When antiperovskite BiCa₃N is calculated with HSE06, the calculated E_gap is 1.05 eV. We ran r²SCAN on a (0001)-oriented surface of rhombohedral HfRb₂Cl₆ in R3̄ (11.6 Å thick film) and found that its calculated E_gap is 4.65 eV. When Zn₂SiO₄ phase II is calculated with HSE06, the calculated E_gap is 4.69 eV. When Zn2SiO4 (willemite, R-3) is measured, the band gap is 5.4 eV. We ran HSE06 on triclinic C₁₂H₁₅ClN₂O₂S in P1̄ and found that its calculated E_gap is 4.70 eV. When monoclinic Ga₂SrBa in P2/m (P1̄ ordering, 56% unlike pairs) is calculated with r²SCAN, the calculated E_gap is 0.00 eV. When orthorhombic Al₂ZnAu₅ in Cmmm is calculated with HISS, the calculated E_gap is 0.00 eV. We ran HSE06 on monoclinic In₅P₄Sb in Cm and found that its calculated E_gap is 0.74 eV. When orthorhombic InSr₂TeS₅ in Cmc2₁ is calculated with HSE06, the calculated E_gap is 0.00 eV. We ran HSE06 on monoclinic C₁₃H₁₁CdCl₂NO₅ in P2₁ and found that its calculated E_gap is 4.07 eV. We ran HSE06 on RuSn2 in I4/mcm (-1% biaxial strain in the (110) plane) and found that its calculated E_gap is 0.00 eV. We ran r2SCAN+rVV10 on triclinic PdTeCl₂ in P1̄ and found that its calculated E_gap is 1.17 eV. When orthorhombic AlCoRu in Cmcm (-1.6% equibiaxial strain in (001)) is calculated with HSE06, the calculated E_gap is 0.00 eV. We ran HSE06 on monoclinic ErHo₂Rb₃O₆ in C2/m (remark: 4f levels left out) and found that its calculated E_gap is 5.11 eV. When CaAs2 in Cmcm is calculated with HSE06, the calculated E_gap is 0.00 eV. We ran r2SCAN+D4 on orthorhombic Bi₂Fr₉Sb in Immm (-2.25% equibiaxial strain in (010)) and found that its calculated E_gap is 0.19 eV. We ran r²SCAN on tetragonal TiPrKO₄ in P4/nmm (remark: 4f levels left out) and found that its calculated E_gap is 2.98 eV. We ran LDA on CuAu-I-type PdMn (uniaxial [110] strain of -2.25%) and found that its calculated E_gap is 0.00 eV. When Ta3Zn3N in Fd-3m is calculated with r²SCAN, the calculated E_gap is 0.00 eV. We ran HSE06 on PbZrBr6 in C2/m and found that its calculated E_gap is 3.27 eV. When BiPd2Te2 in P63/mmc is calculated with HSE06, the calculated E_gap is 0.00 eV. When LiMoOsAl in F-43m is calculated with r²SCAN, the calculated E_gap is 0.00 eV. We ran M06-SX on monoclinic ZnMgSr₄SbAs₃ in Cm and found that its calculated E_gap is 1.11 eV. When Mg2CdZnS4 in Cm is calculated with r2SCAN+D3(BJ)-ATM, the calculated E_gap is 2.86 eV. We ran GGA-PBEsol on vacancy-ordered double perovskite SnRb₂Br₆ in Fm3̄m and found that its calculated E_gap is 1.14 eV.